Simulation summary

| Compound | Symmetry | Functional | Result |
|---|---|---|---|
| Cd4SeS3 | R3m | HSE06 | total magnetic moment per atom 0.00 μ_B/atom |
| trigonal LaPbNaBr6 | P3, trigonal | r2SCAN+rVV10 | computed E_g (direct) 3.525 eV |